At the PET-OMAD-S (machine-learned potential) level, La3Ru2Ge3 (C2/m) (-2% biaxial strain in the (010) plane) shows an energy relative to the unstrained cell of 8.391 meV/atom and a mean in-plane stress, positive in tension of -3.031 GPa.
At the PBEsol+D3(BJ) level, AgAl3As2Te2 (P-4m2) (-0.8% biaxial strain in the (100) plane) shows an energy relative to the unstrained cell of 1.187 meV/atom and a mean in-plane stress, positive in tension of -0.925 GPa.
At the DFT-r2SCAN level, magnesium metagermanate (R3) (under biaxial strain of -3.6% in the (0001) plane) shows an energy relative to the unstrained cell of 37.85 meV/atom and a mean in-plane stress, positive in tension of -18.13 GPa.
At the rVV10 level, C6H6S6 (P21/c) (+2.4% uniaxial strain along [010]) shows an energy relative to the unstrained cell of 0.396 meV/atom and a uniaxial stress, positive in tension of 0.377 GPa.
At the DFT-PBEsol level, SnSi3 (P3m1) (under biaxial strain of +1.5% in the (0001) plane) shows an energy relative to the unstrained cell of 5.177 meV/atom and a mean in-plane stress, positive in tension of 2.361 GPa.
At the DFT-PBEsol level, Co2SbAsS2 (P2_1) (+3% [001] uniaxial strain) shows an energy relative to the unstrained cell of 11.96 meV/atom and a uniaxial stress, positive in tension of 8.311 GPa.
At the SevenNet-l3i5 (machine-learned potential) level, trigonal BaSi2 (P-3m1) (-1.6% uniaxial strain along [11-20]) shows an energy relative to the unstrained cell of 0.869 meV/atom and a uniaxial stress, positive in tension of -0.683 GPa.
According to MACE-MPA-0 (machine-learned potential), TiRuAl2 (F-43m) (under biaxial strain of +1.5% in the (111) plane) has an energy relative to the unstrained cell of 5.538 meV/atom and a mean in-plane stress, positive in tension of 3.909 GPa.
At the DFT-r2SCAN level, CsTiO6Cl (P312) (under biaxial strain of +2.4% in the (0001) plane) shows an energy relative to the unstrained cell of 13.32 meV/atom and a mean in-plane stress, positive in tension of 5.581 GPa.
According to SevenNet-0 (machine-learned potential), GaAl5SbAs5 (P3m1) (under biaxial strain of -4.5% in the (0001) plane) has an energy relative to the unstrained cell of 40.25 meV/atom and a mean in-plane stress, positive in tension of -6.038 GPa.
According to non-SCC DFTB (tight binding), silica (Ibam) (under uniaxial strain of -3.6% in the [100] direction, other dimensions fixed) has an energy relative to the unstrained cell of 2.600 meV/atom and a uniaxial stress, positive in tension of -1.804 GPa.
At the DFT-r2SCAN level, Pb5S2Se3 (I4/mmm) ((001) plane strained biaxially by +3%, remaining dimensions unchanged) shows an energy relative to the unstrained cell of 20.71 meV/atom and a mean in-plane stress, positive in tension of 3.570 GPa.
At the LAK level, BN (F-43m) (+0.75% shear strain between [110] and [001]) shows an energy relative to the unstrained cell of 0.467 meV/atom and a shear stress of 3.513 GPa.
According to PET-OMat-S (machine-learned potential), Ga7N2P2As3 (R3m) ((0001) plane strained biaxially by +1.5%, remaining dimensions unchanged) has an energy relative to the unstrained cell of 4.554 meV/atom and a mean in-plane stress, positive in tension of 2.450 GPa.
At the DFT (LDA) level, Ga4AlSb5 (Cm) (-1.6% biaxial strain in the (11-20) plane) shows an energy relative to the unstrained cell of 5.399 meV/atom and a mean in-plane stress, positive in tension of -1.972 GPa.
According to DFT-PBEsol, Y7Ni2TeSe (Imm2) (-1% uniaxial strain along [001]) has an energy relative to the unstrained cell of 0.498 meV/atom and a uniaxial stress, positive in tension of -0.702 GPa.
According to MACE-MPA-0 (machine-learned potential), TaSi2C3 (P3m1) (+1% [0001] uniaxial strain) has an energy relative to the unstrained cell of 1.166 meV/atom and a uniaxial stress, positive in tension of 3.204 GPa.
At the DFT-r2SCAN level, Hf3Zr3GaBi2 (P-62m) (under biaxial strain of +3% in the (11-20) plane) (remark: doubtful) shows an energy relative to the unstrained cell of 21.99 meV/atom.
According to PBEsol0+SOC, In3Ga2P3Sb2 (R3m) (+3% [1-100] uniaxial strain) has an energy relative to the unstrained cell of 7.013 meV/atom and a uniaxial stress, positive in tension of 2.464 GPa.
According to DFT-r2SCAN, NbW4Mo5 (P4/mmm) (-1% [001] uniaxial strain) has an energy relative to the unstrained cell of 2.318 meV/atom and a uniaxial stress, positive in tension of -4.560 GPa.
At the PBEsol+D3(BJ) level, Ga4P3As (P3m1) (+0.5% biaxial strain in the (11-20) plane) shows an energy relative to the unstrained cell of 0.581 meV/atom and a mean in-plane stress, positive in tension of 0.902 GPa.
According to vdW-DF-cx, Al2BP3 (P3m1) (under biaxial strain of -1% in the (0001) plane) has an energy relative to the unstrained cell of 2.205 meV/atom and a mean in-plane stress, positive in tension of -2.001 GPa.
According to DFT-PBEsol, Au3InBi (P3m1) ((0001) plane strained biaxially by +3%, remaining dimensions unchanged) (remark: doubtful) has an energy relative to the unstrained cell of 22.71 meV/atom.
According to PET-OMat-S (machine-learned potential), Cd2HgZnSe4 (Cm) (under biaxial strain of +1.6% in the (001) plane) has an energy relative to the unstrained cell of 2.679 meV/atom and a mean in-plane stress, positive in tension of 0.933 GPa.